tetragonal In4Pd (P4/mmm, No. 123) was studied in r2SCAN, where its lightness (L*) equals 90, its a* (CIELAB colour) equals 1, its CIELAB b* equals -1 and its colour coordinate C* (CIELAB) equals 2.
tetragonal Ag2Zn4La (I4/mmm, No. 139) was studied in PBEsol, where its formation energy equals -0.2 eV/atom.
Within r2SCAN, tetragonal AgYLa (I4mm, No. 107) is found to have a reflectivity at 450 nm of 54 %, a reflectivity at 550 nm of 58 %, a reflectivity at 633 nm of 61 % and a reflectivity at 650 nm of 61 %.
monoclinic Fe4CaSrO7 (Cc, No. 9) was studied in r2SCAN+U, where its formation energy equals -2.1 eV/atom.
Within r2SCAN, orthorhombic K2CuC2O6 (Fdd2, No. 43) is found to have a site-projected magnetic moment of Cu of 0.66 μB.
Mn5Al8 (I-43m) was studied in r2SCAN, where its Mn–Al nearest-neighbor distance equals 2.58 Å.
monoclinic CdMg5O6 (C2/m, No. 12) was studied in HSE06, where its calculated E_g (direct) equals 5.01 eV and its calculated electronic band gap E_g with SOC included equals 4.55 eV.
Zn_S in orthorhombic ZnSr2S3 (Pnma, No. 62) (Wyck. 4c, x/a = 0.01, y/b = 0.25, z/c = 0.4) was studied in HSE06, where its (-1/-2) defect level above the top of the valence band equals 2.93 eV and its (-1/-2) defect level below the bottom of the conduction band equals 0.45 eV.
Within r2SCAN+rVV10, tetragonal Cd2PoSe (P-4m2, No. 115) is found to have an electron density-of-states effective mass of 0.029 mₑ, a conduction-band effective DOS at 300 K of 1.2e+17 per cm³, an E_CB2 − E_CB1 of 2.53 eV, an effective mass of a hole (m*_h) of 0.47 mₑ, a hole density-of-states effective mass of 1.3 mₑ and a hole effective density of states (Nv) at 300 K of 3.6e+19 per cm³.
Within r2SCAN+rVV10, amorphous Ge11Sb43Te21Se25 (at.%) (remark: a learned potential made the glass) is found to have a high-frequency relative permittivity (ε_∞) of 18.2 and an ε_s of 40.5.
monoclinic FeBO3 (P21/c, No. 14) was studied in HSE06, where its calculated E_g (direct) equals 3.83 eV.
Within r2SCAN+rVV10, a rhombohedral Ba3As2O8 (0001)/hexagonal ZnO (11-20) junction is found to have a work of interfacial separation of 0.77 J/m², a minimum interfacial distance of 2.04 Å and an interfacial dipole shift of -1.90 eV.
tetragonal AuPt4Pd4 (I4/mmm, No. 139) was studied in r2SCAN, where its abs. cross section per particle volume (small sphere in water, 400–700 nm) equals 14 μm²/μm³ and its abs. cross section per particle volume (small sphere in water, 700–1350 nm) equals 2.6 μm²/μm³.
Within SCAN, rhombohedral ZnSiAs2 (R3m, No. 160) (pressure: 4.5 GPa) is found to have a density of electronic states g(E) within roughly 0.2 eV on either side of the Fermi level of 0.110 states/eV per atom.
tetragonal TiTmGe (P4/nmm, No. 129) was studied in r2SCAN, where its abs. cross section per particle volume (small sphere in water, 400–700 nm) equals 13 μm²/μm³ and its abs. cross section per particle volume (small sphere in water, 700–1350 nm) equals 5.6 μm²/μm³.
monoclinic Bi2Te2S (P21/m, No. 11) (T = 300 K) was studied in r2SCAN+rVV10, where its phonon thermal conductivity in the a direction inside one 100 nm grain equals 1.0 W/(m·K), its lattice thermal conductivity κ_L of an individual 100 nm crystallite along the b axis equals 0.75 W/(m·K) and its intragranular κ_lat along the c axis (grain size 100 nm) equals 0.34 W/(m·K).
Within r2SCAN+rVV10, a cubic LaRu2 (111)/fcc Al (111) junction is found to have a work of interfacial separation of 3.25 J/m², a minimum interfacial distance of 2.46 Å and a contact potential difference (CPD) of -1.23 eV.
V_N in trigonal Sc2YN3 (P-3m1, No. 164) (1b site (0, 0, 0.5), under growth conditions most favorable to the defect) was studied in r2SCAN with HSE06 band edges (remark: further charges may be stable; Its formation energy is below zero at every Fermi level, so either the crystal takes up this defect in bulk, or a competing phase that would limit it isn't listed), where its charge-state +3 formation energy (E_F at the VB maximum) equals -2.55 eV and its charge-state +2 formation energy (E_F at the VB maximum) equals -2.42 eV.
Within LDA, tetragonal Cd5OSe4 (I-4m2, No. 119) is found to have a m_h* (harmonic average over directions) of 0.109 mₑ.
Within r2SCAN+rVV10, triclinic C18H12N2O4Zn (P-1, No. 2) is found to have a distance to the convex hull of 199 meV atom⁻¹, an atomization energy per atom of 5.35 eV/atom and a ρ of 1.61 g/cm^3.
orthorhombic Ti2HfN4 (Cmcm, No. 63) was studied in HSE06 with spin–orbit coupling, where its intrinsic a-axis conductivity per unit relaxation time (σ_a/τ) at T = 300 K equals 7.1 ×10¹⁸ per Ω m s, its intrinsic a-axis conductivity per unit relaxation time (σ_a/τ) at T = 600 K equals 9.5 ×10¹⁸ per Ω m s, its intrinsic a-axis conductivity per unit relaxation time (σ_a/τ) at T = 900 K equals 13 ×10¹⁸ per Ω m s, its undoped conductivity σ along lattice vector b divided by scattering time τ at 300 K equals 3.7 ×10¹⁸ per Ω m s, its undoped conductivity σ along lattice vector b divided by scattering time τ at 600 K equals 5.2 ×10¹⁸ per Ω m s and its undoped conductivity σ along lattice vector b divided by scattering time τ at 900 K equals 7.1 ×10¹⁸ per Ω m s.
Within r2SCAN, the (2 1 -1) surface of monoclinic Pb26RbSe26F (Cm, No. 8) is found to have a surface energy γ of 0.3 J/m².
Within r2SCAN+U, Cs2Ba2NpO6 (C2/m) is found to have a Cs 5p electron count per atom (filled states) of 5.9, a band center ε_5p − E_VBM of occupied Cs states of -7.89 eV, a Ba 5p electron count per atom (filled states) of 5.9, a band center ε_5p − E_VBM of occupied Ba states of -10.89 eV, a Np 6d electron count per atom (filled states) of 1.7 and a band center ε_6d − E_VBM of occupied Np states of -2.49 eV.
Within r2SCAN, pyrochlore Rh2Y2O7 is found to have a lightness (L*) of 52, an a* (CIELAB colour) of -1, a CIELAB b* of -10 and a colour coordinate C* (CIELAB) of 10.